Simulation summary

tetragonal WPd4(001) slab [I4/m], 5.7 Å film; WC (remark: doubtful: it includes the strain energy of another functional's geometry); specific surface energy: 2.52 J/m^2
monoclinic InAlS2(110) slab [C2/m], 10.1 Å film; PBEsol; calculated band-gap energy: 0.54 eV
MgP [P42/mnm], at 300 K; r²SCAN; lattice component of thermal conductivity (κ_l): 13 W/(m·K); lattice thermal conductivity κ_pure of isotopically pure material: 13 W/(m·K); lattice thermal conductivity at a crystallite size of 100 nm: 7.2 W/(m·K); phonon thermal diffusivity D_ph: 8.2 mm²/s; ρc_v: 1.60 MJ/(m³ K); heat-capacity-weighted anharmonic linewidth (% of frequency): 0.88
orthorhombic YCuO3(010) slab [Pbcm], 6.1 Å film; SCAN+rVV10; surface ionization potential (IP): 5.68 eV
monoclinic AgC12N2H8Cl [C2]; HSE06; calculated band-gap energy: 2.59 eV
YCo4Ga [F-43m], -2% uniaxial strain along [001]; rMS-RPBEl; calculated band-gap energy: 0.00 eV
tetragonal FeCo4Ga5 [P4/mmm]; r²SCAN; net magnetization: 0.00 μ_B/atom
Zr4InSiC2 [P-6m2]; r²SCAN; color coordinate L*: 76; CIE a*: 1; CIELAB b*: 5; chroma in the CIE L*a*b* colour space: 5
Rh2PdZn3 [Cmmm]; r²SCAN; average Bader charge of Rh: -0.50 e; average Bader charge of Pd: -0.42 e; average Bader charge of Zn: 0.47 e
rhombohedral BaAl2Sb2O7 [R32], holes; r2SCAN + spin-orbit coupling; highest power factor normalised by the relaxation time at room temperature: 6.7 ×10¹⁰ W/(m K² s); highest power factor normalised by the relaxation time at 600 K: 15 ×10¹⁰ W/(m K² s); highest power factor normalised by the relaxation time at 900 K: 20 ×10¹⁰ W/(m K² s)
trigonal HgAs2(0001) slab [P-3m1], terminated by a half layer of Hg over As, from the bulk band edges; r2SCAN+rVV10; surface ionization potential (IP): 4.71 eV
orthorhombic CdGeAsP [I2_12_12_1]; r²SCAN; formation enthalpy: -0.16 eV atom⁻¹
tetragonal SrCu4Sn2(101) slab [I4/mcm], terminated by Cu over Sn; r²SCAN; workfunction: 3.86 eV
orthorhombic InRhO3 [Pnma]; r²SCAN; electron Fröhlich parameter α_e: 0.892; electron-polaron binding energy E_b: 30 meV; electron effective mass including polaronic renormalisation: 0.47 m_0; α_h: 2.03; E_b (hole polaron): 69 meV; polaron mass for holes: 2.9 m_0
orthorhombic K2SrNiF6 [Pmmn]; r2SCAN+U; Ni–F nearest-neighbor distance: 2.00 Å; Sr–F nearest-neighbor distance: 2.35 Å; K–F nearest-neighbor distance: 2.69 Å
CdGaSbS [R3m], electrons; HSE06 + spin-orbit coupling; highest power factor normalised by the relaxation time at room temperature: 1.4 ×10¹⁰ W/(m K² s); highest power factor normalised by the relaxation time at 600 K: 4.1 ×10¹⁰ W/(m K² s); highest power factor normalised by the relaxation time at 900 K: 7.6 ×10¹⁰ W/(m K² s)
hexagonal ZnNi5 [P-62m]; PET-OMat-S (machine-learned potential); formation enthalpy: -0.06 eV atom⁻¹
hexagonal CaY2Mg6 [P6/mmm]; r²SCAN; worst-axis ρ_0λ: 20.3 ×10⁻¹⁶ Ω m²; current spin polarisation P: 5 %
rhombohedral Y8Ge3PTe4 [R-3m]; r2SCAN+rVV10; color coordinate L*: 66; CIE a*: 2; CIELAB b*: 4; chroma in the CIE L*a*b* colour space: 4
monoclinic Na3CrV2Se6 [C2/m]; r2SCAN shifted to the HSE06 gap; calculated absorption threshold measured from the band-gap energy: 0.06 eV; E_onset (direct absorption, α = 10/μm): 1.23 eV; coefficient of direct absorption for 589 nm light: 8.0 per μm; ideal solar cell efficiency for a 0.5 μm thick absorber with direct absorption only: 31.8 %
tetragonal CoGaAlO4 [P4_122]; r2SCAN+U; mean Co Bader volume: 8.6 Å3; mean Ga Bader volume: 6.7 Å3; mean Al Bader volume: 3.8 Å3; mean O Bader volume: 12.5 Å3
tetragonal CaMg14MnO16 [P4/mmm]; r2SCAN+U; net magnetization: 0.00 μ_B/atom
GaSn [Cmcm]; r²SCAN; average Bader charge of Ga: -0.02 e; average Bader charge of Sn: 0.02 e
2H-aluminium nitride, substitutional carbon impurity at the nitrogen site paired with a substitutional calcium impurity at the aluminum site; HSE06; magnetic moment (q = 0): 0 Bohr magnetons; magnetic moment (q = -1): 1 Bohr magnetons; magnetic moment (q = -2): 0 Bohr magnetons